Formula  Space group  Theory  Unit cell volume (hexagonal axes, Z = 3) [Å³]
rhombohedral Sr$_{2}$SbI  R$\bar{3}$m  r²SCAN  484.1